Simulation summary

* CdHgZn3Se5 [Imm2], +2% (001) biaxial strain: Stillinger-Weber (force field) strain energy 5.886 meV atom⁻¹, average of the two in-plane principal stresses (tension taken as positive) 1.872 GPa
* Nb5Ru6In [P2/m]: DFT-r2SCAN ωp 3.02 eV, root-mean-square Fermi velocity 2.58 ×10⁵ m/s, product of resistivity and mean free path 15.3 ×10⁻¹⁶ Ω m², plasma frequency along the direction where it is lowest 2.38 eV, largest intraband plasma frequency 3.82 eV, product of bulk resistivity and mean free path (ρ0λ) along the optimal axis 9.92 ×10⁻¹⁶ Ω m²
* Na3(H2SO4)(HSO4)3 [P1]: DFT-r2SCAN atomic volume 11.4 Å^3/atom
* HfZrO4 (HZO) [Pc], Y_{Hf}–Sc_{Hf} center, ordered arrangement of the alloy atoms: DFT-HSE06 (remark: the host may rearrange around Sc_Hf–Y_Hf(+2)) total magnetization for charge state q = +2 2 μB
* m-zirconium dioxide, H_{i}–F_{i} center: DFT-r2SCAN (remark: F_i–H_i can rearrange into a lower defect) metastable (0/−) charge transition level above the VBM 4.32 eV, metastable (−/2−) charge transition level above the VBM 2.79 eV
* amorphous Si73H16B11 at 2.262 g/cm³: r2SCAN+rVV10 (remark: a learned potential made the glass) scalar pressure P 1.4 GPa
* (NH4)2InF5 [C2/c]: r2SCAN+rVV10 me* (DOS) 0.59 m_0, CB effective density of states at 300 K 1.1e+19 cm^-3, E_CB2 − E_CB1 2.25 eV, effective mass of a hole (m*h) 6.3 m_0, density-of-states mass md* for holes 5.2 m_0, effective density of states in the valence band at 300 K 2.9e+20 cm^-3
* SrIn2UCl8 [Pmmm]: r2SCAN+rVV10 shifted to the HSE06 gap calculated offset of the absorption onset above the band gap 0.00 eV, direct absorption onset at α = 10 μm⁻¹ 4.36 eV, optical absorption coefficient for vertical transitions at a wavelength of 589 nm 2.9 per μm, η_max of an ideal 0.5 μm thick solar cell (direct transitions only) 31.1 %
* Ti5Fe4Cu [P4/mmm]: DFT-r2SCAN Curie temperature TC 490 K, MFA critical temperature Tc 654 K, asymptotic Curie temperature 616 K
* CuGa3As2Te2 [P-4m2]: BEEF-vdW lowest optical phonon frequency at Γ (imaginary shown as negative) 38.71 cm^-1
* amorphous Zr-Ti-O (cation ratio Zr:Ti = 64:36): r2SCAN+rVV10 (remark: a learned potential made the glass) harmonic cV at 500 K 0.618 J/(g K), harmonic cV at 600 K 0.639 J/(g K)
* CeBi3S6 [P2_1/m]: r2SCAN+rVV10 shortest Bi–S bond length 2.65 Å, shortest Ce–S bond length 2.90 Å
* Ti2NbRu6Al3 [P-3m1], neutral Nb_{Ru} (next to 4 Al, 3 Nb and 1 Ti), supercell size: 36 atoms, reference: pure elements: MACE-MPA-0 (machine-learned potential) defect formation energy 1.83 eV
* YPtAs [P63/mmc]: DFT-r2SCAN phonon contribution to the Helmholtz free energy (T = 50 K) 23 meV atom⁻¹, phonon contribution to the Helmholtz free energy (T = 100 K) 18 meV atom⁻¹, phonon contribution to the Helmholtz free energy (T = 200 K) -7 meV atom⁻¹, phonon contribution to the Helmholtz free energy (T = 298 K) -43 meV atom⁻¹, phonon contribution to the Helmholtz free energy (T = 600 K) -198 meV atom⁻¹, phonon contribution to the Helmholtz free energy (T = 1000 K) -463 meV atom⁻¹
* RbEu2F7 [Cmmm]: DFT-r2SCAN separation of the two highest valence bands in the VBM spin channel 0.01 eV, energy separation between the spin-up and spin-down valence-band maxima 0.05 eV
* PtNiAl2 [Fm-3m]: DFT-PBEsol bulk elastic modulus 187 GPa